crystal  symmetry  functional  result
VCo9Al2  P4/mmm  r²SCAN  real relative permittivity (n² − k²) at 633 nm -8.9; ε″(633 nm) 25
V4GaAsN2  P-6m2  r²SCAN  C11 258 GPa; C12 92.7 GPa; C13 96.8 GPa; C33 290 GPa; C44 117 GPa